First-principles data

At the DFT (PBE) level, SrFeSO2 (space group #123) shows a unit cell volume (5 atoms) of 73.43 Å³. According to rVV10, TaW3S4Se4 (space group #44) has a unit cell volume (Z = 2) of 489.5 Å³. At the DFT (PBE) level, Hf2TiNb2N5 (space group #71) shows a unit cell volume of 217.6 Å³ and a number of formula units Z of 2. At the r2SCAN+rVV10 level, Cs2CuAuBr6 (space group P42/mnm) shows a unit cell volume of 629.0 Å³ and a number of atoms in the cell of 20.